Calculated properties

Task: estimate the r2SCAN meta-GGA result for Cs2PbGe (space group I-42d, tetragonal).
Answer: total magnetic moment 0.00 μB per formula unit

Task: estimate the SCAN+rVV10 result for BaTaRhO6 (space group P312, trigonal) (remark: other calculations of this phase find no net moment).
Answer: net moment 2.00 μB/formula unit

Q: What does r2SCAN meta-GGA give for LuAl23B48 (space group P6/mmm, hexagonal)?
A: The net moment per formula unit is 0.00 μB.

Task: estimate the r2SCAN meta-GGA result for ScVC2 (space group P63/mmc, hexagonal).
Answer: total magnetic moment per formula unit 0.00 μB

Task: estimate the r2SCAN meta-GGA result for Ti5Si4 (space group Pnma).
Answer: net moment 0.00 μB/formula unit

Q: What does DFT (PBE) give for D019 YMg3 (space group P63/mmc)?
A: The total spin moment per formula unit is 0.00 μB.

Q: What does r²SCAN+rVV10 give for Sc5Sb3S (space group P63/mcm, hexagonal)?
A: The net moment is 0.00 μB per formula unit.

Task: estimate the r²SCAN+rVV10 result for Zn2SnSiN4 (space group Pna21, orthorhombic).
Answer: total spin moment per formula unit 0.00 μB

Task: estimate the r2SCAN meta-GGA result for Fe4Rh3Ir9 (space group Pm-3n, cubic).
Answer: net moment per formula unit 0.00 μB

Task: estimate the r2SCAN meta-GGA result for Co3Ru3Ge2Si (space group P-62m) (remark: another spin order may be lower).
Answer: magnetic moment 6.79 μB/formula unit

Task: estimate the r²SCAN+U+rVV10 result for NaFeCl5 (space group C2/c, monoclinic).
Answer: net moment per formula unit 0.00 μB

Task: estimate the r2SCAN meta-GGA result for cadmium sulphate (space group Cmcm, orthorhombic).
Answer: magnetic moment 0.00 μB per formula unit

Task: estimate the rev-vdW-DF2 result for LiPd2 (space group R-3m, rhombohedral).
Answer: total spin moment 0.00 μB/formula unit

Task: estimate the r2SCAN meta-GGA result for KRuO3 (space group R-3, rhombohedral).
Answer: magnetic moment per formula unit 3.0 μB

Task: estimate the PBEsol+SOC result for Ba2FeO3 (space group Immm, orthorhombic) (remark: other calculations of this phase find no net moment).
Answer: magnetic moment per formula unit 3.15 μB

Q: What does HSEsol give for brownmillerite-type Sr2In2O5?
A: The magnetic moment is 0.00 μB per formula unit.

Task: estimate the DFT (PBEsol) result for LuMgPd2 (space group Fm-3m, cubic).
Answer: total magnetic moment 0.00 μB/formula unit

Task: estimate the r²SCAN+U+rVV10 result for O3-potassium chromite.
Answer: net moment 0.00 μB per formula unit

Q: What does r2SCAN meta-GGA give for Ba9Pd (space group Immm, orthorhombic)?
A: The magnetic moment is 0.91 μB/formula unit.

Task: estimate the HSEsol result for Ga7Al8BiSb16 (space group P1, triclinic).
Answer: magnetic moment 0.00 μB/formula unit

Q: What does r2SCAN meta-GGA give for ScAu2In (space group P4/mmm)?
A: The total magnetic moment is 0.00 μB/formula unit.

Task: estimate the r²SCAN+rVV10 result for Hg2AlBr5 (space group P21, monoclinic).
Answer: magnetic moment 0.00 μB/formula unit

Task: estimate the r2SCAN meta-GGA result for BaAl2Te4 (space group P4/nbm).
Answer: net moment per formula unit 0.00 μB

Task: estimate the DFT (PBE) result for Cs3MnO4 (space group I-42m).
Answer: total spin moment 0.00 μB per formula unit